First-principles data

According to r2SCAN+rVV10, amorphous (SiO$_2$)$_{0.56}$(GeO$_2$)$_{0.24}$(MgO)$_{0.2}$ (remark: a learned potential made the glass) has a vibrational entropy at 300 K of 1.89 k_B per atom and a zero-point energy of 93.3 meV/atom.

At the r2SCAN+rVV10 level, amorphous Si$_{24}$Se$_{76}$ (remark: a learned potential made the glass) shows a vibrational entropy at 300 K of 4.52 k_B per atom and a zero-point energy of 35.7 meV/atom.

At the r2SCAN+rVV10 level, amorphous Si$_{40}$Te$_{60}$ (at.%) (remark: a learned potential made the glass) shows a vibrational entropy at 300 K of 4.65 k_B per atom and a zero-point energy of 33.9 meV/atom.

At the r2SCAN+rVV10 level, amorphous In$_6$Ge$_{23}$As$_{20}$S$_{51}$ (remark: a learned potential made the glass) shows a vibrational entropy at 300 K of 4.01 k_B per atom and a zero-point energy of 37.2 meV/atom.